Computed values

cadmium zinc telluride (Cd$_{2}$ZnTe$_{3}$) [Cc, #9] by AMSET without the carriers' screening of phonons (r2SCAN's bands fitted to HSE06's, with spin-orbit coupling) => n-type carrier mobility at 600 K computed with AMSET 240 cm²/Vs, AMSET-calculated power factor (PF) at 600 K, maximised over electron concentration 4.8 μW/(cm K²), AMSET-predicted Seebeck coefficient α at 600 K for 10¹⁹ cm⁻³ electron doping -133 μV K⁻¹, maximum figure of merit zT under electron doping at 600 K using an assumed lattice thermal conductivity 0.24, second-best-axis μ$_{n}$ at 600 K computed with AMSET 237 cm²/Vs, polar optical phonon scattering rate of electrons in the pure crystal at 600 K 57.6 per ps